Simulation summary

- Ni$_{3}$Si in P6$_{3}$/mmc, No. 194: r2SCAN meta-GGA R at λ = 450 nm 57 %, R at λ = 550 nm 57 %, R at λ = 633 nm 65 %, R at λ = 650 nm 66 %
- Y$_{8}$Sb$_{3}$Te$_{4}$S in R$\bar{3}$m, No. 166: r2SCAN+rVV10 R at λ = 450 nm 30 %, R at λ = 550 nm 28 %, R at λ = 633 nm 25 %, R at λ = 650 nm 24 %